First-principles data

[r2SCAN] ordered PtHg₀.₅Cd₀.₅ (space group P4/mmm): magnetic moment = 0.00 Bohr magnetons per atom
[r2SCAN] CeRuC₂ (space group Amm2): magnetic moment = 0.00 Bohr magnetons per atom